Calculated properties

- Br$_{6}$CdRbY (P312, no. 149): DFT (PBEsol) unit-cell volume (9 atoms) 334.0 Å³
- CoNiSi$_{4}$ (P4/mmm, no. 123): DFT (PBEsol) cell volume V 76.41 Å³, number of atoms in the cell 6, volume per atom 12.73 Å³